First-principles data

According to r2SCAN+rVV10, monoclinic PdGeS3 (C2/m) has a magnetic moment per formula unit of 0.00 μB.

At the DFT (r2SCAN) level, HfTiCu3 (P4mm) shows a magnetic moment of 0.31 μB/formula unit.

At the DFT (r2SCAN) level, orthorhombic BiMoO4 (bismuth molybdenum oxide) (Pna21) (remark: the magnetic order is undecided) shows a total magnetic moment of 0.93 μB/formula unit.

At the DFT (r2SCAN) level, tetragonal InThSe (indium thorium selenide) (P4/nmm) shows a magnetic moment of 0.00 μB per formula unit.

At the vdW-DF-cx level, trigonal TaSeCl (P31m) shows a magnetic moment of 0.00 μB per formula unit.

At the r2SCAN+U level, monoclinic Bi2MnPdO6 (bismuth manganese palladium oxide) (C2/c) (remark: the magnetic order is undecided) shows a net magnetic moment of 5.0 μB/formula unit.

At the r2SCAN+rVV10 level, monoclinic K2Ti2O5 (potassium titanium oxide) (C2/m) shows a magnetic moment of 0.00 μB/formula unit.

According to DFT (r2SCAN), tetragonal Ca2CoSn2O7 (calcium cobalt tin oxide) (P-421m) has a total spin moment of 0.00 μB per formula unit.

At the DFT (r2SCAN) level, ScSbO4 (P2/c) shows a net magnetic moment per formula unit of 0.00 μB.

At the HSE06+D3 level, rhombohedral KLaSn3Te5 (potassium lanthanum tin telluride) (R3m) shows a total spin moment per formula unit of 0.00 μB.

At the r2SCAN+U level, monoclinic KMn3O6 (potassium manganese oxide) (P21/c) shows a net magnetic moment of 3.0 μB/formula unit.

According to DFT (r2SCAN), trigonal Y2In4O9 (yttrium indium oxide) (P-3c1) has a total spin moment of 0.00 μB/formula unit.

According to DFT (r2SCAN), SrCaCdP2 (Cmc21) has a magnetic moment of 0.00 μB/formula unit.

At the DFT (r2SCAN) level, monoclinic MgZn3O4 (magnesium zinc oxide) (Cm) shows a magnetic moment of 0.00 μB per formula unit.

According to DFT (r2SCAN), CrMnPdPt (P4mm) has a total spin moment of 0.00 μB/formula unit.

At the DFT (PBE) level, orthorhombic Eu2CrMnSb4 (europium chromium manganese antimonide) (Imm2) (remark: doubtful) shows a net moment of 0.45 μB per formula unit.